First-principles data

MnInCr4Se8 (F-43m), T = 300 K; DFT-r2SCAN; frequency below which heat is carried in 100 nm grains (50%): 54 cm-1; frequency below which heat is carried in 100 nm grains (90%): 124 cm-1
(101) Cu2ZnSiSe2S2 surface (C2); DFT-r2SCAN; surface energy: 0.50 J/m²
Li3AgZn2In2Al2S10 (P1), point defect P_S; r2SCAN+rVV10, against HSE06's band edges; defect's donor level, below the conduction-band bottom: 1.94 eV; dopant acceptor level above the valence-band top: 1.51 eV; defect's deepest level, from the nearer band edge: 1.30 eV
GaAl4P5 (Imm2), point defect Si_Al, 4d site at (0, 0.4, 0); DFT-HSE06; transition level above valence band (+1/0): 2.23 eV; transition level below conduction band (+1/0): 0.05 eV